Calculated properties

Q: What does PET-MAD-S 1.6 (machine-learned potential) give for Ga2Al3P5 (I-4m2, tetragonal)?
A: The cell volume V is 408.2 Å³, the number of formula units Z is 2 and the volume per atom is 20.41 Å³.

Task: estimate the optB88-vdW result for rock-salt barium monosulfide.
Answer: cell volume V (8 atoms) 261.1 Å³

Q: What does r²SCAN give for Y2O2Se (I4/mmm)?
A: The cell volume V is 176.3 Å³ and the number of atoms in the cell is 10.

Q: What does HSE06+D3 give for MgCd2Cl6 (C2/m, monoclinic)?
A: The cell volume V is 446.5 Å³ and the number of atoms in the cell is 18.